Simulation summary

r²SCAN with HSE06 band edges run on praseodymium holmium sulfide (PrHo3S6) (P21/m), vacant S site (Va_S), site multiplicity 2, Wyckoff letter e, coordinates 0.48 0.25 0.11 (remark: further charges may be stable; 4f levels left out) finished: (2+/+) CTL above the VBM = 1.63 eV, (2+/+) CTL below the CBM = 0.16 eV, (+/0) CTL above the VBM = 1.75 eV, (+/0) CTL below the CBM = 0.04 eV
r²SCAN with HSE06 band edges run on Zn3P2S8 (P-4n2), S self-interstitial (S_i) (remark: further charges may be stable) finished: (2+/0) CTL above the VBM = 0.56 eV, (2+/0) CTL below the CBM = 2.90 eV, (0/2−) CTL above the VBM = 2.69 eV, (0/2−) CTL below the CBM = 0.77 eV
HSE06 run on CaAlSiO4F (C2/c), Ti incorporated on the Al sublattice (Ti_Al) finished: (+/0) CTL above the VBM = 3.28 eV, (+/0) CTL below the CBM = 3.99 eV, (0/−) CTL above the VBM = 5.89 eV, (0/−) CTL below the CBM = 1.38 eV, (−/3−) CTL above the VBM = 7.26 eV, (−/3−) CTL below the CBM = 0.00 eV
DD-RSH-CAM run on strontium tin oxide (SrSnO3) (Imma), vacant O site (Va_O), at (x, y, z) = (0.25, 0.04, 0.25), Wyckoff 8g (remark: further charges may be stable; The perfect crystal gains by a distortion that a defect or a carrier set off in another calculation, so it is probably unstable at 0 K, and these numbers are for the undistorted form) finished: (2+/+) CTL above the VBM = 3.71 eV, (2+/+) CTL below the CBM = 1.11 eV, (+/0) CTL above the VBM = 3.75 eV, (+/0) CTL below the CBM = 1.06 eV